{"compound": "Zr (0001) on top of Sr-terminated SrZrO3 (010) (orthorhombic perovskite structure)", "method": "r²SCAN+rVV10 with HSE06 band edges", "electron barrier [eV]": 0.712}
{"compound": "InB6N4As3", "space_group": "Imm2", "method": "GFN1-xTB (tight binding)", "density of states within about 0.4 eV of the Fermi level [states/eV per atom]": 0.076}
{"compound": "InAg", "space_group": "Amm2", "method": "r²SCAN+SOC", "remark": "doubtful", "density of states within about 0.2 eV of the Fermi level [states/eV per atom]": 0.353}
{"compound": "Bi2LaKO5", "space_group": "Pnma", "method": "HSE06", "calculated least direct gap [eV]": 3.02, "calculated band gap with spin-orbit coupling [eV]": 2.96}